{"compound": "K₄BeAs₂", "space_group": "R3̄m", "system": "conduction-band electrons", "method": "r2SCAN+SOC", "Seebeck coefficient at 300 K and a carrier concentration of 1e+18 cm⁻³ [μV K⁻¹]": -336, "Seebeck coefficient at 300 K and a carrier concentration of 1e+19 cm⁻³ [μV K⁻¹]": -154, "Seebeck coefficient at 300 K and a carrier concentration of 1e+20 cm⁻³ [μV K⁻¹]": -43}
{"compound": "TiSnS₄", "space_group": "P2₁/c", "method": "hybrid DFT (HSE06)", "remark": "doubtful: it includes the strain energy of another functional's geometry", "ΔHf [eV/atom]": -0.6}
{"compound": "NaInAl₂Br₈", "space_group": "P3̄m1", "method": "r2SCAN+rVV10", "distance between the nearest aluminum and bromine atoms [Å]": 2.27, "distance between the nearest sodium and bromine atoms [Å]": 2.93, "distance between the nearest indium and bromine atoms [Å]": 3.36}
{"compound": "Ho(SO₄)(OH)", "space_group": "P2₁/c", "method": "DFT (r2SCAN)", "remark": "4f levels left out", "ΔE_hull [meV/atom]": 0.0, "ρ_calc [g/cm3]": 5.31}
{"compound": "CoNi₃Te₄O₄", "space_group": "I4mm", "method": "DFT (PBEsol)", "DOS near EF (about ±0.4 eV) [states/eV per atom]": 0.717, "spin polarisation of the electronic states near the Fermi level [%]": 0.54, "highest spin magnetic moment among all atomic sites [Bohr magnetons]": 0.626}
{"compound": "CdI₂/PtTeSe bilayer", "method": "r2SCAN+rVV10", "adhesion energy [meV/Å^2]": 11.5, "van der Waals gap [Å]": 3.63, "interface dipole [eV]": -0.161}
{"compound": "MoP₂O₈", "space_group": "P2₁2₁2", "system": "positive charge carriers (holes)", "method": "HSE06+SOC", "remark": "The holes are so heavy that they may hop rather than move in bands, which the calculation assumes", "Seebeck coefficient at 900 K and a carrier concentration of 1e+18 cm⁻³ [μV K⁻¹]": 825, "Seebeck coefficient at 900 K and a carrier concentration of 1e+19 cm⁻³ [μV K⁻¹]": 627, "Seebeck coefficient at 900 K and a carrier concentration of 1e+20 cm⁻³ [μV K⁻¹]": 429, "Seebeck coefficient at 900 K and a carrier concentration of 1e+21 cm⁻³ [μV K⁻¹]": 227}
{"compound": "Ca₅Cr₃O₁₂", "space_group": "Pnma", "method": "r2SCAN+U", "distance between the nearest chromium and oxygen atoms [Å]": 1.68, "distance between the nearest calcium and oxygen atoms [Å]": 2.29}